Simulation summary

aluminum chloride (AlCl3) in C2/m, No. 12 by revPBE+D3 => unit-cell volume 351.8 Å³, number of formula units Z 4
Cu5AgSe in P4/mmm, No. 123 by HSE06 => unit-cell volume 103.7 Å³, number of atoms in the cell 7, volume per atom 14.82 Å³
SrCaHfPbO6 in F-43m by r2SCAN => unit-cell volume 570.6 Å³, number of formula units Z 4
Ta2MoRu3Si3 in Amm2 by r2SCAN => unit-cell volume (18 atoms) 259.1 Å³
MgY3O in Pmmm, No. 47 by PBEsol => unit-cell volume 112.1 Å³, number of atoms in the cell 5, volume per atom 22.43 Å³
Cd3Zn4S7 in R3m, No. 160 by r2SCAN+rVV10 => unit-cell volume (hexagonal axes, Z = 3) 909.8 Å³
Pt3In5Sn in C2/c, No. 15 by r2SCAN => unit-cell volume (36 atoms) 788.4 Å³
AgIn6Bi in P4/mmm, No. 123 by HSE06 => unit-cell volume (Z = 1) 209.4 Å³
NaTiSe2 in I-4m2, No. 119 by HSE06 => unit-cell volume (Z = 2) 205.3 Å³
aluminum antimonide (AlSb) by PBEsol => unit-cell volume (8 atoms) 233.2 Å³
Na8La2O7 in R-3m, No. 166 by r2SCAN => unit-cell volume (hexagonal axes) 748.2 Å³, number of formula units Z 3
LaV12B6 in R-3m, No. 166 by PBE => unit-cell volume (hexagonal axes) 703.9 Å³, number of formula units Z 3, volume per atom 12.35 Å³
hexagonal rhenium diboride by PBEsol => unit-cell volume 53.94 Å³, number of atoms in the cell 6
copper gallium sulfide (CuGaS2) in R-3m, No. 166 by LDA => unit-cell volume (hexagonal axes) 180.3 Å³, number of formula units Z 3, volume per atom 15.03 Å³
praseodymium aluminate (PrAlO3) in R-3c, No. 167 by vdW-DF3-opt2 => unit-cell volume (hexagonal axes, 30 atoms) 323.1 Å³, volume per atom 10.77 Å³
HfVWC2 in R3m, No. 160 by PBEsol => unit-cell volume (hexagonal axes, Z = 3) 177.0 Å³, volume per atom 11.80 Å³
C3H5N in Pnma, No. 62 by r2SCAN+rVV10 => unit-cell volume (Z = 4) 328.7 Å³
L12 Pt3Ag in Pm-3m by EAM (force field) => unit-cell volume 60.25 Å³, number of formula units Z 1, volume per atom 15.06 Å³
La6P3Se2S in C2/m, No. 12 by r2SCAN+rVV10 => unit-cell volume (24 atoms) 658.1 Å³
VIr4Ga3 in I4/mmm, No. 139 by r2SCAN => unit-cell volume (Z = 2) 222.2 Å³, volume per atom 13.89 Å³
chalcopyrite CuBS2 by r2SCAN => unit-cell volume (16 atoms) 225.0 Å³, volume per atom 14.06 Å³
AlB2P3 in Cmc21 by PBE => unit-cell volume (24 atoms) 345.0 Å³, volume per atom 14.38 Å³
Ca3PbS4 in P21/m, No. 11 by r2SCAN => unit-cell volume 385.0 Å³, number of atoms in the cell 16
CdMgSSe in P3m1 by PBE => unit-cell volume 105.0 Å³, number of atoms in the cell 4